## MgLuCu3Ag in R3m
r2SCAN-L results
unit-cell volume (hexagonal axes, 18 atoms): 293.0 Å³